Calculated properties

We ran HISS+SOC on MgBi2O6 (C2/m) and found that its unit-cell volume is 237.9 Å³ and its number of atoms in the cell is 18.
When HfPd7Sb2 (I4/mmm) is calculated with r2SCAN, the unit cell volume is 357.8 Å³ and the number of formula units Z is 2.
We ran PBE+D3(BJ) on Pt2 S1 Se3 (Pm) and found that its cell volume V is 114.8 Å³ and its number of formula units Z is 1.
We ran PBEsol on Co7Pt6 (R-3m) and found that its cell volume V (hexagonal axes) is 495.8 Å³ and its number of formula units Z is 3.
We ran r2SCAN on Lu1 O4 Ta1 (I4_1/amd) and found that its cell volume is 340.1 Å³, its number of formula units Z is 4 and its volume per atom is 14.17 Å³.
We ran PBEsol on Li6 S2 Se1 (I4/mmm) and found that its unit cell volume (Z = 2) is 290.8 Å³.
When N32 Si1 Zr31 (Pm-3m) is calculated with r2SCAN, the cell volume (64 atoms) is 766.1 Å³.
When Ca2 N1 Na1 Te1 (P4/mmm) is calculated with PBEsol, the unit cell volume (Z = 1) is 108.1 Å³.
We ran r2SCAN on O5 Rh2 Zn1 (Pnma) and found that its unit cell volume is 344.3 Å³ and its number of atoms in the cell is 32.
We ran rev-vdW-DF2 on Cu2 Hf1 Ir1 (P4/mmm) and found that its volume of the unit cell (4 atoms) is 58.39 Å³.
When Mg1 Ni1 Si1 (Pnma) is calculated with PBEsol, the conventional cell volume (Z = 4) is 167.7 Å³.
When C2 Nb1 Ta1 (Pm) is calculated with PET-MAD-S 1.6 (machine-learned potential), the volume of the unit cell is 134.6 Å³, the number of atoms in the cell is 12 and the volume per atom is 11.22 Å³.
We ran r2SCAN on Cd2 Hg1 O3 (Immm) and found that its conventional cell volume (12 atoms) is 161.8 Å³.
When B1 Rb1 Se3 (P2_1/c) is calculated with r2SCAN+rVV10, the volume of the unit cell is 528.6 Å³ and the number of formula units Z is 4.
We ran PBEsol on La4 Sb1 Se3 (Pmmm) and found that its cell volume V (8 atoms) is 231.1 Å³.
When Al4 C2 Mn1 Re3 Y2 (Fmmm) is calculated with r2SCAN, the unit cell volume (48 atoms) is 755.0 Å³.